{"formula": "RbCaCdBr5", "sg": "C2/c, monoclinic", "xc": "r2SCAN+rVV10", "EFG Vzz (Rb) [×10²¹ V/m²]": 3.75, "EFG asymmetry parameter η at the Rb site": 0.18, "Rb quadrupolar coupling magnitude [MHz]": 12.1, "highest NQR transition frequency for Rb [MHz]": 6.08, "EFG Vzz (Ca) [×10²¹ V/m²]": -2.34, "EFG asymmetry parameter η at the Ca site": 0.17}